Q: What does MACE-MPA-0 (machine-learned potential) give for Hf2AlKO6 (space group Fm-3m, No. 225)?
A: The unit cell volume is 562.5 Å³ and the number of atoms in the cell is 40.

Q: What does SevenNet-l3i5 (machine-learned potential) give for ordered Mg0.5Zn0.5O (space group Pmn2_1, No. 31)?
A: The unit-cell volume is 98.63 Å³ and the number of atoms in the cell is 8.

Q: What does r2SCAN give for IrNiP (space group Pnma, No. 62)?
A: The unit cell volume is 153.4 Å³, the number of atoms in the cell is 12 and the volume per atom is 12.78 Å³.

Q: What does MACE-MPA-0 (machine-learned potential) give for Ca2Cs2PAs (space group P4mm, No. 99)?
A: The cell volume V (6 atoms) is 210.9 Å³.